Computed values

Ba6SnNb4O18 (space group R-3m) | r2SCAN meta-GGA | mean Bader basin volume (Ba): 21.7 Å³ | mean Bader basin volume (Sn): 9.7 Å³ | mean Bader basin volume (Nb): 9.2 Å³ | mean Bader basin volume (O): 13.3 Å³
alpha-lead(II) oxide | r2SCAN+rVV10 | mean Bader basin volume (Pb): 25.7 Å³ | mean Bader basin volume (O): 13.9 Å³
Ca2TeI2 (space group R-3m) | r2SCAN+rVV10 | mean Bader basin volume (Ca): 14.6 Å³ | mean Bader basin volume (Te): 49.0 Å³ | mean Bader basin volume (I): 52.7 Å³
SnCuRuNb (space group F-43m) | r2SCAN meta-GGA | mean Bader basin volume (Nb): 14.2 Å³ | mean Bader basin volume (Ru): 18.9 Å³ | mean Bader basin volume (Cu): 12.6 Å³ | mean Bader basin volume (Sn): 17.5 Å³
CaLa3Ag2 (space group Pmc21) | r2SCAN meta-GGA | mean Bader basin volume (Ca): 17.4 Å³ | mean Bader basin volume (La): 29.7 Å³ | mean Bader basin volume (Ag): 40.2 Å³
RhZnCsF6 (space group Imma) | r2SCAN meta-GGA | mean Bader basin volume (Cs): 37.7 Å³ | mean Bader basin volume (Zn): 8.4 Å³ | mean Bader basin volume (Rh): 12.1 Å³ | mean Bader basin volume (F): 14.0 Å³
Ga6Sc5Y (space group Immm) | r2SCAN meta-GGA | mean Bader basin volume (Y): 16.3 Å³ | mean Bader basin volume (Sc): 12.4 Å³ | mean Bader basin volume (Ga): 25.5 Å³
WCaSr2O6 (space group Fm-3m) | r2SCAN meta-GGA | mean Bader basin volume (Sr): 17.8 Å³ | mean Bader basin volume (Ca): 10.3 Å³ | mean Bader basin volume (W): 8.3 Å³ | mean Bader basin volume (O): 14.5 Å³
AgCrP2O8 (space group P-1) | r2SCAN+U | mean Bader basin volume (Ag): 20.1 Å³ | mean Bader basin volume (Cr): 6.8 Å³ | mean Bader basin volume (P): 2.8 Å³ | mean Bader basin volume (O): 14.2 Å³
Sc6ZnS4 (space group Cmcm) | r2SCAN meta-GGA | mean Bader basin volume (Zn): 33.5 Å³ | mean Bader basin volume (Sc): 12.6 Å³ | mean Bader basin volume (S): 24.5 Å³
Np2CeBa3O9 (space group P-3m1) | r2SCAN+U | mean Bader basin volume (Ba): 25.6 Å³ | mean Bader basin volume (Ce): 15.1 Å³ | mean Bader basin volume (Np): 15.8 Å³ | mean Bader basin volume (O): 15.5 Å³
CuBaSb2 (space group Cmcm) | r2SCAN+rVV10 | mean Bader basin volume (Ba): 27.3 Å³ | mean Bader basin volume (Cu): 16.6 Å³ | mean Bader basin volume (Sb): 32.9 Å³
K4Pu3ZrS8 (space group R-3m) | r2SCAN+rVV10 | mean Bader basin volume (K): 20.7 Å³ | mean Bader basin volume (Pu): 21.0 Å³ | mean Bader basin volume (Zr): 13.5 Å³ | mean Bader basin volume (S): 31.6 Å³
beta-K3AlF6 (space group I4/m) | r2SCAN meta-GGA | mean Bader basin volume (K): 18.9 Å³ | mean Bader basin volume (Al): 3.0 Å³ | mean Bader basin volume (F): 15.2 Å³